[r²SCAN] triclinic Pd8PtAu3 (No. 2): Pd 4d partial density of states at the Fermi level per eV per Pd atom = 1.26, Pt 5d partial density of states at the Fermi level per eV per Pt atom = 1.65, Au 5d partial density of states at the Fermi level per eV per Au atom = 0.34
[r²SCAN] triclinic Ag2PdSnF8 (No. 2), (110) slab, 11.2 Å film: VBM depth below vacuum = 6.8 eV
[r2SCAN+rVV10 with HSE06 band edges] KNdS2 (R-3m), N on S's site (remark: further charges may be stable): luminescence band width at 300 K for capture of an electron by the defect with charge 0 = 0.43 eV
[r²SCAN] ZrNiZn (P-62m): average Bader charge of Zr = 1.54 e, average Bader charge of Ni = -1.18 e, average Bader charge of Zn = -0.36 e
[rev-vdW-DF2] orthorhombic YAlO3 (No. 62): shear modulus of a randomly oriented polycrystal = 120 GPa, E_iso = 299 GPa, orientation-averaged Poisson's ratio = 0.248, second-order elastic constant C11 = 302 GPa, second-order elastic constant C12 = 128 GPa, second-order elastic constant C13 = 120 GPa
[r²SCAN] monoclinic La4Sc4SeS (No. 12), on the lattice of La4Al4SeS: lowest optical phonon frequency at Γ (imaginary shown as negative) = -62.62 cm^-1
[r²SCAN] Bi6MoO12 (R-3): wavenumber of the most intense infrared band = 569 cm^-1, intensity of the strongest IR band = 6018 km/mol, total integrated IR intensity = 31193 km/mol, maximum polar LO phonon wavenumber = 682 cm^-1
[r²SCAN] cubic MgZrIrAl (No. 216): atomisation energy per atom including spin-orbit effects = 5.04 eV/atom
[r²SCAN] HfTi3O8 (P21), (101) surface: surface energy σ = 1.1 J/m2
[r²SCAN] tetragonal PdSn4 (No. 125), (101) slab, 8.5 Å film: surface energy σ = 0.4 J/m2
[GGA-PBEsol] rhombohedral Cs3PS3 (No. 160): average volume per atom = 33 A^3/atom
[r²SCAN] tetragonal LuPb2 (No. 139), (100) slab, 11.5 Å film: surface energy σ = 0.7 J/m2
[HSE] rhombohedral Sr4PtO6 (No. 167): calculated direct band gap = 3.97 eV
[r²SCAN] tetragonal La2MgPd4As3 (No. 115): average Bader charge of La = 1.60 e, average Bader charge of Mg = 1.54 e, average Bader charge of Pd = -0.72 e, average Bader charge of As = -0.63 e
[r²SCAN] cubic Ba2TcH6 (No. 225): density = 4.71 g/cm3
[r²SCAN] rhombohedral Sc2(CN2)3 (No. 167): density = 2.35 g/cm3, signed distance to the hull of all other phases (positive above) = -66 meV atom⁻¹, cohesive energy (E_coh) = 6.29 eV/atom
[r2SCAN+rVV10] amorphous InSiZnOx (In:Si:Zn = 70:21:9) (remark: a learned potential made the glass): mean Born charge of In = 3.25 e, mean Born charge of O = -2.02 e, mean Born charge of Si = 3.24 e, mean Born charge of Zn = 2.15 e
[optB88-vdW] C15 NbCo2: ΔH_f = -0.2 eV/atom [experiment: formation enthalpy -0.198 eV/atom (298 K)]
[r²SCAN] rhombohedral K4LiI5 (No. 166): density = 3.238 g/cm3, average nearest-neighbour interatomic distance = 3.420 Å, a-axis lattice constant = 4.830 Å, unit cell dimension c = 60.76 Å, average of the 6 shortest interatomic distances from the K site = 3.511 Å
[r²SCAN] monoclinic CaZn2Sn2 (No. 12): total DOS at the Fermi energy calculated with SOC = 0.09 per eV per atom
[r²SCAN] orthorhombic YNiB4 (No. 65): yttrium electric field gradient (V_zz) = 0.07 ×10²¹ V/m², Y-site field-gradient asymmetry parameter = 0.34, nickel electric field gradient (V_zz) = 2.88 ×10²¹ V/m², Ni-site field-gradient asymmetry parameter = 0.37, modulus of the nickel nuclear quadrupole coupling e²Qq/h = 11.3 MHz, highest zero-field quadrupole resonance frequency of the Ni nuclei = 5.77 MHz
[r²SCAN] Sr3Rh7P2 (R-3m) (remark: metallic, and in good metals electrons carry most of the heat): B/G = 2.23, longitudinal sound velocity v_L = 4.64 km/s, transverse speed of sound = 2.46 km/s, average elastic wave velocity v_m = 2.75 km/s, Debye temperature = 312 K, glass limit of κ_lat = 0.77 W m-1 K-1
[r2SCAN+U] orthorhombic MgFe2O4 (No. 63), at 300 K: phonon thermal conductivity (κ_ph) = 5.0 W m-1 K-1, isotopically pure lattice thermal conductivity = 5.0 W m-1 K-1, lattice thermal conductivity κ_L for 100 nm grains = 4.0 W m-1 K-1, lattice thermal diffusivity (D_lat) = 1.5 mm²/s, heat capacity at constant volume (C_v) = 3.30 MJ/(m³ K), heat-capacity-weighted anharmonic linewidth (% of frequency) = 5.7
[HSE] orthorhombic NiPd3Ge2 (No. 72): calculated band gap = 0.0 eV